First-principles data

* BiNiO(AsO4) (space group P-1): r2SCAN+U magnetic moment per atom 0.0 μB per atom
* MnPaO3 (space group R-3c): r2SCAN+U magnetic moment per atom 0.8 μB per atom